Computed values

Calculations on LaNdO2(O2) (Cm) with r2SCAN (remark: 4f moments left out) yield a magnetic moment per formula unit of 0.00 μB.

Calculations on InSn2Br5 (I4/mcm, tetragonal) with r2SCAN yield a net moment of 0.00 μB/formula unit.

With r²SCAN+rVV10, we obtain for Li5Mn2SbP2 (I4/mmm, tetragonal) a total magnetic moment per formula unit of 0.00 μB.

Calculations on PdFeOTe (P4/nmm, tetragonal) with PBEsol+SOC (remark: other calculations of this phase find no net moment) yield a net moment of 3.07 μB/formula unit.

With HISS, we obtain for Co3RhFe2Ga2 (Fmmm) (remark: another spin order may be lower) a magnetic moment of 11.09 μB per formula unit.

Calculations on UFe4B (P6/mmm, hexagonal) with TM (remark: doubtful; another spin order may be lower) yield a total spin moment per formula unit of 3.23 μB.

With r2SCAN, we obtain for bixbyite yttrium sesquioxide a magnetic moment of 0.00 μB/formula unit.

With PBEsol, we obtain for KZnGa3P4 (P3m1, trigonal) a total magnetic moment per formula unit of 0.00 μB.

With r2SCAN, we obtain for Sm3TaO7 (Ama2, orthorhombic) (remark: 4f moments left out) a total spin moment per formula unit of 0.00 μB.

With r2SCAN, we obtain for ZnBeS2 (R3m, rhombohedral) a magnetic moment of 0.00 μB per formula unit.

Calculations on BaAl2ThO6 (P-1, triclinic) with r2SCAN yield a net magnetic moment of 0.00 μB/formula unit.

With PBEsol, we obtain for titanium monoaluminide (TiAl) (C2/m, monoclinic) a total spin moment per formula unit of 0.00 μB.

Calculations on AgGa4GeSb3 (P-43m, cubic) with r²SCAN+D4 yield a total spin moment of 0.00 μB per formula unit.

Calculations on Li2CaUF8 (I-4, tetragonal) with r²SCAN+U (remark: the magnetic order is undecided) yield a magnetic moment of 2.00 μB per formula unit.

Calculations on KBa3Sr4Ta2V6O24 (R-3m, rhombohedral) with r2SCAN yield a net magnetic moment of 7.00 μB per formula unit.

With r2SCAN, we obtain for AlB2-type chromium diboride (P6/mmm, hexagonal) (remark: other calculations of this phase find no net moment) a total magnetic moment per formula unit of 2.01 Bohr magnetons.

Calculations on KAg2ReBr8 (P-1, triclinic) with r²SCAN+rVV10 yield a magnetic moment of 0.00 μB per formula unit.

Calculations on ZrNbS3 (P21/m, monoclinic) with r2SCAN yield a magnetic moment of 0.00 μB per formula unit.

Calculations on Ta2VFe3 (P63/mmc, hexagonal) with optB88-vdW (remark: other calculations of this phase find no net moment) yield a total spin moment of 3.45 μB/formula unit.

With r²SCAN+rVV10, we obtain for Pr3GaO6 (Cmc21, orthorhombic) (remark: 4f moments left out) a net magnetic moment of 0.00 μB per formula unit.

With r2SCAN, we obtain for Fe2NiGa4 (I4/mmm, tetragonal) a net moment of 0.00 μB/formula unit.

Calculations on K3NaSn4O6 (R3, rhombohedral) with r²SCAN+rVV10 yield a net magnetic moment of 0.00 μB per formula unit.

Calculations on Cs4BiVCl12 (R-3m, rhombohedral) with PBE yield a total magnetic moment of 0.00 μB per formula unit.

Calculations on Sr2CrMnO5 (Ima2, orthorhombic) with r2SCAN (remark: another spin order may be lower) yield a total spin moment of 7.00 μB per formula unit.